Calculated properties

We ran r2SCAN+rVV10 on C₁₅H₈Br₂O₃ (#2) and found that its average QTAIM atomic volume of C is 9.7 Å^3, its average QTAIM atomic volume of H is 6.0 Å^3, its average QTAIM atomic volume of O is 16.0 Å^3 and its average QTAIM atomic volume of Br is 38.2 Å^3.

We ran r2SCAN on Mg4Ag5In (P4/mmm) and found that its average QTAIM atomic volume of Mg is 6.3 Å^3, its average QTAIM atomic volume of Ag is 27.7 Å^3 and its average QTAIM atomic volume of In is 20.7 Å^3.

When Mo₁₄WV (#65) is calculated with r2SCAN, the average QTAIM atomic volume of V is 10.7 Å^3, the average QTAIM atomic volume of W is 17.1 Å^3 and the average QTAIM atomic volume of Mo is 15.7 Å^3.

When SrPtH2Cl8 (P-1) is calculated with r2SCAN+rVV10, the average QTAIM atomic volume of Sr is 19.6 Å^3, the average QTAIM atomic volume of Pt is 14.3 Å^3, the average QTAIM atomic volume of H is 2.9 Å^3 and the average QTAIM atomic volume of Cl is 30.4 Å^3.

We ran r2SCAN on AlNi₄Ca₂P₃ (#115) and found that its average QTAIM atomic volume of Ca is 12.1 Å^3, its average QTAIM atomic volume of Ni is 14.4 Å^3, its average QTAIM atomic volume of Al is 7.3 Å^3 and its average QTAIM atomic volume of P is 18.6 Å^3.

We ran r2SCAN on InAg₄Y (#216) and found that its average QTAIM atomic volume of Y is 16.6 Å^3, its average QTAIM atomic volume of Ag is 19.6 Å^3 and its average QTAIM atomic volume of In is 25.0 Å^3.

When HfTiPd4 (C2/m) is calculated with r2SCAN, the average QTAIM atomic volume of Hf is 12.7 Å^3, the average QTAIM atomic volume of Ti is 9.8 Å^3 and the average QTAIM atomic volume of Pd is 18.4 Å^3.

When In₃Au₂CuLa₃ (#189) is calculated with r2SCAN, the average QTAIM atomic volume of La is 23.0 Å^3, the average QTAIM atomic volume of Cu is 18.6 Å^3, the average QTAIM atomic volume of Au is 29.5 Å^3 and the average QTAIM atomic volume of In is 25.7 Å^3.